CoAuBi3 [P21/m], -1% biaxial strain in the (001) plane | r²SCAN | lattice constant a: 7.690 Å | lattice constant b: 4.005 Å | lattice constant c: 8.090 Å | density: 11.90 g/cm³ | mean distance to the nearest neighbour: 2.721 Å | shortest distance from Bi to its first shell of neighbours: 2.688 Å
C2Hf3Sb [P63/mmc], ε_biax = -0.75% in the (0001) plane | r²SCAN | lattice constant a: 3.336 Å | lattice constant c: 19.23 Å | density: 12.21 g/cm³ | mean distance to the nearest neighbour: 2.387 Å | shortest distance from Hf to its first shell of neighbours: 2.241 Å | longest distance from Hf to its first shell of neighbours: 2.363 Å